Compound  Symmetry  Case  Theory  Remark  Highest-frequency Γ mode without LO–TO splitting [cm-1]
Ge3Si3C2  Pmm2  -  PET-OMat-S (machine-learned potential)  without LO-TO splitting  594
Y3N2  R-3m  -  rVV10  without LO-TO splitting  421
Sr2CdO3  P-3m1  -  r²SCAN  without LO-TO splitting  450
MnSn2O2Cl2  C2/m  -  rVV10  not the ground state; without LO-TO splitting  441
RbK2ReO4  I-4  +1.6% biaxial strain in the (001) plane  LC-ωPBE  without LO-TO splitting  904
GaAl3N4  R3m  -  r²SCAN+D3(BJ)  without LO-TO splitting  851
SrIr2  Fd-3m  -  r²SCAN  without LO-TO splitting  188
TeS2  R-3m  -  PET-OMAD-S+D3(BJ) (machine-learned potential)  doubtful: it relaxed to a cell whose proportions differ from the given one's by over 8%; without LO-TO splitting  297